{"compound": "rhombohedral Ba1 Cd1 Ni2", "space_group": "R-3m, No. 166", "method": "PET-OMat-S (machine-learned potential)", "unit cell volume (hexagonal axes, Z = 3) [Å³]": 282.7}
{"compound": "Bi3SbS6", "space_group": "Pmc21", "method": "r2SCAN+rVV10", "volume of the conventional unit cell (Z = 2) [Å³]": 499.2}
{"compound": "rhombohedral Cd2 Hg1 S4 Zn1", "space_group": "R3m, No. 160", "method": "r2SCAN", "cell volume (hexagonal axes) [Å³]": 578.0, "number of formula units Z": 3}
{"compound": "rhombohedral As2 In5 N1 P2", "space_group": "R3m, No. 160", "method": "r2SCAN", "unit-cell volume (hexagonal axes, Z = 3) [Å³]": 740.0}
{"compound": "tetragonal O3 W1", "space_group": "P-42₁m, No. 113", "method": "PBE", "conventional cell volume (16 atoms) [Å³]": 229.1}
{"compound": "tetragonal As1 Ga4 P1 Sb2", "space_group": "I-4, No. 82", "method": "LDA", "cell volume V [Å³]": 384.5, "number of formula units Z": 2}
{"compound": "rock-salt TiN", "space_group": "Fm-3m", "method": "PBE", "conventional cell volume (8 atoms) [Å³]": 76.65, "volume per atom [Å³]": 9.581}
{"compound": "Cu3VO6", "space_group": "P21/c", "method": "r2SCAN", "cell volume V [Å³]": 424.8, "number of atoms in the cell": 40}
{"compound": "rhombohedral S2 Sn1 Ti1", "space_group": "R-3m, No. 166", "method": "r2SCAN", "cell volume V (hexagonal axes, 12 atoms) [Å³]": 254.5}
{"compound": "orthorhombic Ag1 In1 Li1 Ta1 Te4", "space_group": "P222, No. 16", "method": "PBEsol", "unit cell volume (8 atoms) [Å³]": 255.5, "volume per atom [Å³]": 31.93}
{"compound": "Xe", "space_group": "Im-3m", "method": "LDA", "unit cell volume [Å³]": 102.6, "number of atoms in the cell": 2}
{"compound": "Y3ScIn4", "space_group": "P4/mmm", "method": "r2SCAN", "cell volume V (8 atoms) [Å³]": 203.4, "volume per atom [Å³]": 25.42}
{"compound": "Zr3Sn", "space_group": "Cmcm", "method": "PET-MAD-S 1.6 (machine-learned potential)", "unit cell volume (Z = 4) [Å³]": 355.8}
{"compound": "tetragonal Al1 In2", "space_group": "P4/mmm, No. 123", "method": "rev-vdW-DF2", "unit cell volume (Z = 1) [Å³]": 75.03}
{"compound": "tetragonal As2 Be2 Cl3 Li9 O2", "space_group": "I4/mmm, No. 139", "method": "SCAN", "cell volume V [Å³]": 470.2, "number of formula units Z": 2}
{"compound": "monoclinic Dy2 Se6 Tb3", "space_group": "C2/m, No. 12", "method": "r2SCAN+rVV10", "volume of the conventional unit cell [Å³]": 555.1, "number of atoms in the cell": 22}
{"compound": "rhombohedral Cr12 Cs7 Ni8 O48 Tl1", "space_group": "R3, No. 146", "method": "r2SCAN+U", "conventional cell volume (hexagonal axes, Z = 3) [Å³]": 3372}
{"compound": "Li3Sb", "space_group": "Fm-3m", "method": "PET-OMAD-S (machine-learned potential)", "unit cell volume [Å³]": 272.7, "number of atoms in the cell": 16}
{"compound": "Ga2AlN2Sb", "space_group": "Cm", "method": "PBEsol", "cell volume V (Z = 2) [Å³]": 183.7, "volume per atom [Å³]": 15.31}
{"compound": "orthorhombic Al2 Ir2 Ni1 Ti3 Zn1", "space_group": "Amm2, No. 38", "method": "HSE12s", "volume of the unit cell [Å³]": 260.4, "number of atoms in the cell": 18, "volume per atom [Å³]": 14.46}
{"compound": "rhombohedral Cd1 Hg2 Mg1 Se4", "space_group": "R3m, No. 160", "method": "r2SCAN", "volume of the conventional unit cell (hexagonal axes) [Å³]": 686.4, "number of formula units Z": 3, "volume per atom [Å³]": 28.60}
{"compound": "tetragonal H1 Sn1", "space_group": "P4₂/mmc, No. 131", "method": "rev-vdW-DF2", "cell volume [Å³]": 72.50, "number of atoms in the cell": 4}
{"compound": "trigonal Ni1 Pt2 Si6", "space_group": "P-3m1, No. 164", "method": "PET-OMat-S (machine-learned potential)", "unit cell volume (9 atoms) [Å³]": 139.4}
{"compound": "chalcopyrite CuAlSe₂", "method": "HSE06", "volume of the unit cell (16 atoms) [Å³]": 350.9}
{"compound": "rhombohedral Ga3 In2 P4 Sb1", "space_group": "R3m, No. 160", "method": "PET-MAD-S 1.6 (machine-learned potential)", "unit cell volume (hexagonal axes) [Å³]": 723.2, "number of formula units Z": 3}
{"compound": "orthorhombic Ir2 Sn1", "space_group": "Pnma, No. 62", "method": "r2SCAN+SOC", "cell volume V (12 atoms) [Å³]": 192.8}
{"compound": "AgCd2GaSe4", "space_group": "I-42m", "method": "r2SCAN", "cell volume (Z = 2) [Å³]": 429.4}
{"compound": "rhombohedral Bi1 P1", "space_group": "R3m, No. 160", "method": "LDA", "unit-cell volume (hexagonal axes, Z = 3) [Å³]": 146.9}
{"compound": "tetragonal Ge2 Ni1 Pd2 Ru1", "space_group": "P-4m2, No. 115", "method": "GAM", "cell volume [Å³]": 87.30, "number of atoms in the cell": 6}
{"compound": "monoclinic Ga1 O5 Sr1 Ta1", "space_group": "C2/c, No. 15", "method": "r2SCAN+D3(BJ)", "conventional cell volume [Å³]": 432.2, "number of atoms in the cell": 32}
{"compound": "trigonal Ga3 N4 Y1", "space_group": "P3m1, No. 156", "method": "PBEsol", "volume of the conventional unit cell [Å³]": 102.9, "number of formula units Z": 1, "volume per atom [Å³]": 12.86}
{"compound": "tetragonal Co1 Ru1 Si4", "space_group": "P4/mmm, No. 123", "method": "AM05", "conventional cell volume (6 atoms) [Å³]": 80.99}